Calculated properties

| Formula | Symmetry | System | Method | Result |
|---|---|---|---|---|
| Li2AuBi | Cmcm | - | r²SCAN | heat of formation -0.46 eV atom⁻¹ |
| ZnFeOCl3 | P-4m2 | transition: Néel | r2SCAN+U+rVV10 fit to orders, Monte Carlo | antiferromagnetic ordering temperature T_N by total-energy mapping 217 K |